Simulation summary

1. CsAu2Br3 (space group No. 63): PET-OMat-S (machine-learned potential) volume of the unit cell 879.9 Å³, number of formula units Z 4, volume per atom 36.66 Å³
2. CuTeF6 (space group No. 225): DFT (LDA) volume of the unit cell 522.8 Å³, number of atoms in the cell 32
3. BaNiPdP4 (space group No. 119): hybrid DFT (HSE06) volume of the unit cell 259.6 Å³, number of atoms in the cell 14
4. NbSiO4 (space group No. 3): MACE-MPA-0 (machine-learned potential) (remark: doubtful: it relaxed to a cell whose proportions differ from the given one's by over 8%) volume of the unit cell 328.5 Å³, number of atoms in the cell 18, volume per atom 18.25 Å³
5. BiNS2F6 (space group No. 65): HSE06+D3 volume of the unit cell (Z = 2) 370.0 Å³
6. W9Re (space group No. 166): DFT (r2SCAN) volume of the unit cell (hexagonal axes, 30 atoms) 473.7 Å³
7. PtTeSe2S2 (space group No. 1): r2SCAN+D3(BJ) volume of the unit cell 139.2 Å³, number of atoms in the cell 6
8. SrMg6In2 (space group No. 123): DFT (r2SCAN) volume of the unit cell (9 atoms) 232.2 Å³
9. Mg3CdO2S2 (space group No. 5): DFT (r2SCAN) volume of the unit cell (16 atoms) 276.0 Å³, volume per atom 17.25 Å³
10. MnHf2TaN5 (space group No. 5): DFT (r2SCAN) volume of the unit cell (Z = 4) 453.6 Å³
11. KNaSbNbO6 (space group F-43m): DFT (LDA) volume of the unit cell 483.9 Å³, number of formula units Z 4
12. Sm2MnN2 (space group I4/mmm): DFT (r2SCAN) volume of the unit cell 162.4 Å³, number of formula units Z 2
13. Y2InSn3 (space group Amm2): r2SCAN+rVV10 volume of the unit cell (12 atoms) 308.4 Å³
14. Rb2LuAgCl6 (space group No. 225): hybrid DFT (HSE06) volume of the unit cell (Z = 4) 1203 Å³
15. Cs7LiGe8 (space group No. 205): DFT (r2SCAN) volume of the unit cell 2501 Å³, number of atoms in the cell 64, volume per atom 39.08 Å³
16. zincblende SnC (space group No. 216): PET-OMAD-S (machine-learned potential) volume of the unit cell 127.5 Å³, number of formula units Z 4, volume per atom 15.94 Å³
17. HfTi2Se6 (space group No. 148): rVV10 volume of the unit cell (hexagonal axes, Z = 3) 637.1 Å³
18. HfMo5Ga2 (space group No. 115): HSE12s volume of the unit cell (Z = 1) 124.6 Å³
19. Mo2MnVPt4 (space group Cmmm): DFT (r2SCAN) (remark: doubtful) volume of the unit cell (Z = 2) 236.5 Å³
20. Ti2Co2Cu (space group No. 127): DFT (r2SCAN) volume of the unit cell 129.5 Å³, number of formula units Z 2
21. HfTa2Fe (space group No. 123): DFT (LDA) volume of the unit cell (Z = 1) 64.58 Å³
22. Y2S3 (space group P-3m1): DFT (PBEsol) volume of the unit cell 112.8 Å³, number of atoms in the cell 5
23. MgNbOsAl (space group No. 216): DFT (PBEsol) volume of the unit cell (Z = 4) 245.4 Å³
24. Cs2MgBr4 (space group I4/mmm): MACE-MPA-0+D3(BJ) (machine-learned potential) volume of the unit cell 511.6 Å³, number of formula units Z 2